DFT results

Q: What does optB88-vdW give for HfMo2 (Fd-3m)?
A: The unit-cell volume is 431.5 Å³, the number of formula units Z is 8 and the volume per atom is 17.98 Å³.

Q: What does r²SCAN give for TaNbW6 (P4/mmm)?
A: The unit cell volume is 130.9 Å³, the number of atoms in the cell is 8 and the volume per atom is 16.36 Å³.

Task: estimate the PET-OMat-S+D3(BJ) (machine-learned potential) result for Al₄AsP₃ (Amm2, no. 38).
Answer: volume of the conventional unit cell (16 atoms) 333.6 Å³ and volume per atom 20.85 Å³

Task: estimate the HSE result for RbAg₃Te₂ (C2/m, no. 12).
Answer: volume of the unit cell 460.9 Å³ and number of atoms in the cell 12

Task: estimate the r2SCAN+D3(BJ)-ATM result for KRbLaYTe4 (P2/m).
Answer: volume of the unit cell 303.9 Å³ and number of atoms in the cell 8

Q: What does HSE give for GaVO4 (Cmcm)?
A: The cell volume is 276.5 Å³ and the number of atoms in the cell is 24.

Q: What does AM05 give for Hf2Co3Al (R-3m)?
A: The cell volume V (hexagonal axes, Z = 3) is 245.1 Å³ and the volume per atom is 13.62 Å³.

Task: estimate the MACE-MPA-0 (machine-learned potential) result for TaNbMo₂Al₁₂ (Pmmm, no. 47).
Answer: unit cell volume (16 atoms) 239.7 Å³

Task: estimate the HSE06+D3 result for Cs4BiBr3 (C2/m).
Answer: unit cell volume (32 atoms) 1300 Å³

Q: What does r²SCAN give for Mg3Ga12Al (P4/mmm)?
A: The unit cell volume (16 atoms) is 282.2 Å³ and the volume per atom is 17.64 Å³.

Q: What does r2SCAN+rVV10 give for Cs6C32Te9 (Imm2)?
A: The cell volume (94 atoms) is 1985 Å³.

Task: estimate the r²SCAN result for PbHf₃O₈ (P2, no. 3).
Answer: unit-cell volume 151.1 Å³ and number of atoms in the cell 12

Task: estimate the r²SCAN result for Cr2Ge (Cmcm).
Answer: cell volume V 183.4 Å³, number of atoms in the cell 12 and volume per atom 15.28 Å³

Q: What does GGA-PBEsol give for magnesium metastannate (MgSnO₃) (R3c, no. 161)?
A: The conventional cell volume (hexagonal axes, Z = 6) is 335.9 Å³.

Q: What does r²SCAN give for MnNiIr₂ (P6̄m2, no. 187)?
A: The cell volume is 53.00 Å³, the number of formula units Z is 1 and the volume per atom is 13.25 Å³.

Q: What does rev-vdW-DF2 give for Sn₅C₄Ge (R3m, no. 160)?
A: The volume of the unit cell (hexagonal axes) is 552.8 Å³ and the number of formula units Z is 3.

Q: What does r²SCAN give for CuAu-I-type MnPd?
A: The unit-cell volume is 29.38 Å³, the number of atoms in the cell is 2 and the volume per atom is 14.69 Å³.

Q: What does GGA-PBEsol give for V₉InSn₂ (P3̄c1, no. 165)?
A: The volume of the conventional unit cell (24 atoms) is 353.8 Å³.

Q: What does r²SCAN give for ScMgPt (Cmcm, no. 63)?
A: The volume of the unit cell is 223.7 Å³, the number of atoms in the cell is 12 and the volume per atom is 18.64 Å³.

Task: estimate the GGA-PBEsol result for SrMg₂InGe (I4mm, no. 107).
Answer: unit-cell volume (Z = 2) 250.1 Å³ and volume per atom 25.01 Å³

Q: What does HSE06+D3 give for C₈H₆O₂ (P2₁/c, no. 14)?
A: The volume of the unit cell is 329.1 Å³ and the number of formula units Z is 2.

Task: estimate the r²SCAN result for SrAu₂Zn₄ (Pnma, no. 62).
Answer: unit cell volume 512.4 Å³ and number of atoms in the cell 28

Q: What does GGA-PBEsol give for Sr₄MgZnSb₂As₂ (Cm, no. 8)?
A: The unit-cell volume is 593.7 Å³ and the number of formula units Z is 2.

Task: estimate the r²SCAN result for Tl2Mg10Cd4InAlSe16 (Pm).
Answer: cell volume V 933.0 Å³ and number of formula units Z 1

Q: What does r²SCAN give for VTc (Pm3̄m, no. 221)?
A: The cell volume is 27.16 Å³, the number of formula units Z is 1 and the volume per atom is 13.58 Å³.

Q: What does GFN1-xTB (tight binding) give for Sn₁₁C (P3m1, no. 156)?
A: The cell volume V (12 atoms) is 365.2 Å³.

Task: estimate the GFN1-xTB (tight binding) result for Al₂Ga₂PAs₂Sb (P1, no. 1).
Answer: volume of the conventional unit cell 187.8 Å³ and number of atoms in the cell 8

Task: estimate the GGA-PBEsol result for alpha-GeTe (R3m).
Answer: conventional cell volume (hexagonal axes, 6 atoms) 157.4 Å³

Q: What does r²SCAN give for Cu2MnFeS4 (I-42m)?
A: The unit cell volume (Z = 4) is 594.2 Å³.

Q: What does MACE-MPA-0 (machine-learned potential) give for MgZnTeSe (R3m, no. 160)?
A: The cell volume (hexagonal axes) is 347.8 Å³ and the number of atoms in the cell is 12.

Q: What does r2SCAN+U give for Ni₆O₇ (P1̄, no. 2)?
A: The volume of the conventional unit cell is 248.0 Å³ and the number of atoms in the cell is 26.

Q: What does PET-OMat-S (machine-learned potential) give for Mg₂CoZn₂Ag (C2/m, no. 12)?
A: The volume of the conventional unit cell (Z = 2) is 195.1 Å³.